Simulation summary

Within PBE, MnCrF6 (space group P-1) is found to have a unit-cell volume (Z = 1) of 102.4 Å³ and a volume per atom of 12.80 Å³. VPt3S8 (space group P2/m) was studied in PBE+D3(BJ), where its unit-cell volume (Z = 1) equals 209.2 Å³. Hf5ZrC (space group Cm) was studied in r²SCAN, where its unit-cell volume equals 284.8 Å³ and its number of formula units Z equals 2. AuNbCGe (space group R3m) was studied in PBE, where its unit-cell volume (hexagonal axes) equals 215.2 Å³, its number of atoms in the cell equals 12 and its volume per atom equals 17.93 Å³. Within MACE-MPA-0+D3(BJ) (machine-learned potential), CsBr (space group F-43m) is found to have a unit-cell volume (Z = 4) of 524.6 Å³. Within r²SCAN, Zr4MoZn3 (space group P4/mmm) is found to have a unit-cell volume (Z = 1) of 148.4 Å³ and a volume per atom of 18.55 Å³. Rb2MnI2Cl4 (space group I4/mmm) was studied in r2SCAN+U+rVV10, where its unit-cell volume (Z = 2) equals 553.0 Å³ and its volume per atom equals 30.72 Å³. Within r²SCAN, BeZnS2 (space group P3m1) is found to have a unit-cell volume of 67.99 Å³, a number of formula units Z of 1 and a volume per atom of 17.00 Å³. CdGa2S3Se (space group P1) was studied in PBEsol, where its unit-cell volume (7 atoms) equals 160.7 Å³ and its volume per atom equals 22.95 Å³. α-ThSi2-type lanthanum disilicide was studied in PET-OMat-S (machine-learned potential), where its unit-cell volume equals 260.5 Å³ and its number of atoms in the cell equals 12. Within r2SCAN+rVV10, CoC2N2S2 (space group C2/m) is found to have a unit-cell volume (14 atoms) of 225.7 Å³. Ge3SiO8 (space group C2) was studied in PET-MAD-S 1.6 (machine-learned potential), where its unit-cell volume equals 349.7 Å³ and its number of formula units Z equals 2. Within PBE, Ag2Au2SSe (space group Amm2) is found to have a unit-cell volume of 285.1 Å³ and a number of formula units Z of 2. LiZnVO4 (lithium zinc vanadate) (space group Pc) was studied in r²SCAN, where its unit-cell volume equals 182.3 Å³ and its number of atoms in the cell equals 14. Within r²SCAN, La2CrRu3P4 (space group P-4m2) is found to have a unit-cell volume (10 atoms) of 171.2 Å³. Within HSE06+D3, pyrite-type PtP2 (space group Pa-3) is found to have a unit-cell volume (12 atoms) of 178.7 Å³.